Simulation summary

r2SCAN+rVV10 predicts that Li2Te(110) [Fm-3m] on a BN(110) [F-43m] substrate has a work of separation of 0.28 J/m2, a shortest film–substrate distance of 2.18 Å and an interface dipole of 0.64 eV.
r2SCAN+rVV10 gives InGaO3(0001) [P63/mmc] on a CeO2(111) [Fm-3m] substrate a work of separation of 1.27 J/m2, a shortest film–substrate distance of 1.87 Å and an interface dipole of 0.36 eV.
r2SCAN+rVV10 predicts that Fe4N(100) [Pm-3m] on a PdCu3(100) [Pm-3m] substrate has a work of separation of 4.84 J/m2, a shortest film–substrate distance of 2.60 Å and a contact potential difference Φ(Fe4N) − Φ(PdCu3) of -0.243 eV.
r2SCAN+rVV10 predicts that ZrNi3(10-10) [P63/mmc] on an YOF(0001) [R-3m] substrate (remark: this method failed a lab check: work of separation) has a work of separation of 0.87 J/m2.
r2SCAN+rVV10 predicts that Pm-3m ScPt3(110) on Ia-3 La2O3(110) (remark: this method failed a lab check: work of separation) has a work of separation of 2.17 J/m2.
r2SCAN+rVV10 gives Hf(0001) [P63/mmc] on a Sb(0001) [R-3m] substrate a work of separation of 1.78 J/m2, a shortest film–substrate distance of 2.77 Å and a contact potential difference Φ(Hf) − Φ(Sb) of 0.36 eV.
r2SCAN+rVV10 gives Zr5Ge3(0001) [P63/mcm] on a ScNi2(111) [Fd-3m] substrate a work of separation of 4.12 J/m2, a shortest film–substrate distance of 2.61 Å and a contact potential difference Φ(Zr5Ge3) − Φ(ScNi2) of -1.68 eV.
r2SCAN+rVV10 predicts that Sb(01-15) [R-3m] on a ZnPtF6(12-32) [R-3] substrate (remark: this method failed a lab check: work of separation) has a work of separation of 0.51 J/m2.
r2SCAN+rVV10 gives Na3As(10-11) [P63/mmc] on a CaZn2As2(10-11) [P-3m1] substrate a work of separation of 0.739 J/m2, a shortest film–substrate distance of 2.48 Å and an interface dipole of -1.68 eV.
r2SCAN+rVV10 predicts that P63mc InN(10-10) on Pnma LaYO3(110) has a work of separation of 1.46 J/m2, a shortest film–substrate distance of 2.16 Å and an interface dipole of 2.56 eV.
r2SCAN+rVV10 gives Ni(111) bonded to Al-terminated Nb2AlC(0001) (remark: this method failed its lab check) a work of separation of 4.43 J/m2, a work of adhesion (limited to the metal's work of cohesion) of 4.43 J/m2 and a contact angle of 37 deg.
r2SCAN+rVV10 gives Zr2Se(010) [Pnnm] on a Zr2N2S(10-10) [P63/mmc] substrate (remark: this method failed a lab check: work of separation) a work of separation of 2.34 J/m2.
r2SCAN+rVV10 predicts that Pd3S(110) [Cmcm] on a TaRu(101) [P4/mmm] substrate has a work of separation of 3.65 J/m2, a shortest film–substrate distance of 2.29 Å and a contact potential difference Φ(Pd3S) − Φ(TaRu) of 0.37 eV.
r2SCAN+rVV10 gives Fm-3m DyH2(111) on P63/mmc Ru(10-11), fit 3 a work of separation of 3.10 J/m2, a shortest film–substrate distance of 1.76 Å and a contact potential difference Φ(DyH2) − Φ(Ru) of -2.06 eV.
r2SCAN+rVV10 predicts that the As2O3 homobilayer has a work of separation of 0.292 J/m2, a tangential stiffness of 25.0 GPa/nm and a vertical distance between the layers' facing surface atoms of 2.561 Å.
r2SCAN+rVV10 gives SnO(001) [P4/nmm] on a LaAsTe(100) [Pnma] substrate a work of separation of 0.43 J/m2, a shortest film–substrate distance of 3.45 Å and an interface dipole of 1.28 eV.
r2SCAN+rVV10 predicts that La2Zr2O7(110) [Fd-3m] on a CdZnTe2(100) [P-4m2] [zincblende (110)] substrate has a work of separation of 0.479 J/m2, a shortest film–substrate distance of 1.92 Å and an interface dipole of -1.26 eV.
r2SCAN+rVV10 predicts that TmIn3(110) [Pm-3m] on a ZnS(110) [F-43m] substrate (remark: this method failed a lab check: work of separation) has a work of separation of 1.04 J/m2.
r2SCAN+rVV10 predicts that PrMg2(110) [Fd-3m] on a FeNi3(110) [Pm-3m] substrate has a work of separation of 3.39 J/m2, a shortest film–substrate distance of 2.47 Å and a contact potential difference Φ(PrMg2) − Φ(FeNi3) of -1.20 eV.
r2SCAN+rVV10 predicts that Li(110) [Im-3m] on a Co2FeSi(111) [Fm-3m] substrate, lattice match 3 has a work of separation of 2.37 J/m2, a shortest film–substrate distance of 2.53 Å and a contact potential difference Φ(Li) − Φ(Co2FeSi) of -1.80 eV.
r2SCAN+rVV10 gives TaC(100) [Fm-3m] on a Sc2Si2O7(010) [C2/m] substrate (remark: this method failed a lab check: work of separation) a work of separation of 1.51 J/m2.
r2SCAN+rVV10 gives Ag2F(10-10) [P-3m1] on a Ta2N(11-2-1) [P-31m] substrate a work of separation of 2.92 J/m2, a shortest film–substrate distance of 1.97 Å and a contact potential difference Φ(Ag2F) − Φ(Ta2N) of 0.60 eV.
r2SCAN+rVV10 gives Na2Te(110) [Fm-3m] on an InTaO4(010) [P2/c] substrate a work of separation of 1.01 J/m2, a shortest film–substrate distance of 2.27 Å and an interface dipole of -0.71 eV.
r2SCAN+rVV10 gives CdBr2(0001) [P63mc] [4H polytype] on a Ge(111) [Fd-3m] substrate a work of separation of 0.369 J/m2, a shortest film–substrate distance of 3.66 Å and an interface dipole of -0.147 eV.
r2SCAN+rVV10 gives WSe2(0001) [P63/mmc] on a CrI3(0001) [R-3] substrate a work of separation of 0.25 J/m2, a shortest film–substrate distance of 3.80 Å and an interface dipole of -0.01 eV.
r2SCAN+rVV10 predicts that Ni(111) [Fm-3m] on an In4Se3(010) [Pnnm] substrate (remark: this method failed a lab check: work of separation) has a work of separation of 0.95 J/m2.
r2SCAN+rVV10 predicts that MoO3(100) [Pnma] on a La2O2Se(0001) [P-3m1] substrate has a work of separation of 0.49 J/m2, a shortest film–substrate distance of 2.72 Å and an interface dipole of 1.44 eV.
r2SCAN+rVV10 predicts that CuI(110) [F-43m] on a CdSe(110) [F-43m] substrate has a work of separation of 0.718 J/m2, a shortest film–substrate distance of 2.36 Å and an interface dipole of -0.0350 eV.
r2SCAN+rVV10 predicts that ZrN(100) [Fm-3m] on a Ru(0001) [P63/mmc] substrate has a work of separation of 3.09 J/m2, a shortest film–substrate distance of 2.29 Å and a contact potential difference Φ(ZrN) − Φ(Ru) of -2.96 eV.
r2SCAN+rVV10 gives I41/a CaWO4(001) on I-4 Cu2ZnSnS4(001), fit 2 a work of separation of 0.698 J/m2, a shortest film–substrate distance of 2.08 Å and an interface dipole of -0.536 eV.
r2SCAN+rVV10 predicts that ZrSi2(010) [Cmcm] on a Nb3Ge(100) [Pm-3n] substrate has a work of separation of 4.34 J/m2, a shortest film–substrate distance of 2.55 Å and a contact potential difference Φ(ZrSi2) − Φ(Nb3Ge) of 1.78 eV.
r2SCAN+rVV10 predicts that Ta(110) bonded to YAlO3(100) (remark: this method failed a lab check: a work of adhesion's change between two substrates) has a work of separation of 1.95 J/m2, a work of adhesion (limited to the metal's work of cohesion) of 1.95 J/m2 and a contact angle of 109 deg.